First-principles data

compound; symmetry; method; remark; result
Ge2Si7C3; Cm; PET-MAD-S 1.6 (machine-learned potential); -; "volume of the conventional unit cell 359.9 Å³; number of atoms in the cell 24; volume per atom 15.00 Å³"
FeCo2; P21/m; MEAM (force field); -; volume of the conventional unit cell (6 atoms) 68.20 Å³
Pb2Hg3S4Se; R3m; r2SCAN; -; "volume of the conventional unit cell (hexagonal axes) 908.6 Å³; number of formula units Z 3; volume per atom 30.29 Å³"
C10H20I2N2O2Si2; P21/c; r2SCAN+rVV10; -; "volume of the conventional unit cell (Z = 2) 827.6 Å³; volume per atom 10.89 Å³"
BiRhO3; R3c; r2SCAN; -; volume of the conventional unit cell (hexagonal axes, 30 atoms) 371.7 Å³
CuAgZnSnS4; I-4; SevenNet-l3i5 (machine-learned potential); -; volume of the conventional unit cell (16 atoms) 351.3 Å³
MgZnS2; I-42d; r2SCAN; -; "volume of the conventional unit cell 337.6 Å³; number of formula units Z 4"
Co2RhPd2; I4/mmm; r2SCAN; -; "volume of the conventional unit cell 133.7 Å³; number of atoms in the cell 10"
LaAuIn2Si; Imm2; HISS; -; "volume of the conventional unit cell 229.5 Å³; number of formula units Z 2"
Pd2Ni2GeSi3; Pm; PBEsol; -; "volume of the conventional unit cell 108.5 Å³; number of formula units Z 1"
Al2SSe2; Cc; HSE06; -; "volume of the conventional unit cell 488.4 Å³; number of formula units Z 4"
In; I4/mmm; r2SCAN; doubtful; "volume of the conventional unit cell 53.18 Å³; number of atoms in the cell 2"
CaTiF5; C2/c; r2SCAN+D3(BJ); -; "volume of the conventional unit cell 413.4 Å³; number of formula units Z 4"
Cr2RhTe4; Fdd2; r2SCAN; -; volume of the conventional unit cell (Z = 8) 1347 Å³
BeMnAlBO6; P21/c; r2SCANh; -; "volume of the conventional unit cell 313.2 Å³; number of atoms in the cell 40"
Hg2BeTe3; Cmc21; HSE06+D3; -; volume of the conventional unit cell (24 atoms) 686.2 Å³
AlBN2; Pmc21; LDA; -; "volume of the conventional unit cell 63.13 Å³; number of formula units Z 2"
SrPd2In; Pnma; r2SCAN; -; "volume of the conventional unit cell 367.2 Å³; number of formula units Z 4; volume per atom 22.95 Å³"
ZnCoS2; P3m1; r2SCAN; -; volume of the conventional unit cell (4 atoms) 75.72 Å³
SnPSe; Immm; HSE06; -; volume of the conventional unit cell (Z = 4) 351.7 Å³
ZrPdCuIn; F-43m; r2SCAN; -; volume of the conventional unit cell (16 atoms) 274.3 Å³
Pd6Au5Cd; P2/m; PBEsol; -; volume of the conventional unit cell (12 atoms) 189.9 Å³
CsKPO3F; Pnma; r2SCAN; -; "volume of the conventional unit cell 511.0 Å³; number of formula units Z 4"
CaZn2GaSi; I-4m2; PBEsol; -; "volume of the conventional unit cell 178.8 Å³; number of atoms in the cell 10"